DFT results

RuGe (Pm-3m, #221) by r2SCAN -> Bader partial charge averaged over Ru sites -0.38 e, Bader partial charge averaged over Ge sites 0.38 e
Hf2ZrPd3 (P4/mmm) by r2SCAN -> CIELAB lightness 80, colour parameter a* -3, CIELAB b* 29, CIELAB chroma C* 29
C<sub>10</sub>H<sub>6</sub>CuN<sub>4</sub>O<sub>4</sub> (P2<sub>1</sub>/c, #14) by r2SCAN+rVV10 -> electron eff. mass (12° off the (100) normal) 49 m_e
Ga<sub>3</sub>YGe (P6<sub>3</sub>mc, #186) by r2SCAN -> ρ<sub>calc</sub> 5.66 g cm⁻³, energy relative to competing phases 26 meV atom⁻¹, cohesive energy 3.75 eV per atom
NbKCs<sub>2</sub>Po<sub>4</sub> (I-42m, #121) by r2SCAN+rVV10 -> distance to the convex hull 31 meV atom⁻¹, cohesive energy 3.12 eV per atom, ρ<sub>calc</sub> 5.59 g cm⁻³, E<sub>form</sub> (SOC) -0.670 eV per atom
L12 CrPt3 (Pm-3m), Si substituting for Cr, 1 in 8 by r2SCAN -> lattice parameter a 3.894 Å, mean distance between the dopant and its 12 nearest neighbours 2.736 Å, relative change in volume per atom -0.007 %
ZrI<sub>2</sub>Br (Ama2, #40) by r2SCAN+rVV10 -> volume per atom 36.0 Å³/atom
Heusler InAu<sub>2</sub>Er by r2SCAN -> mean onsite force constant of the erbium atoms 107 N/m, mean onsite force constant of the gold atoms 51 N/m, mean onsite force constant of the indium atoms 74 N/m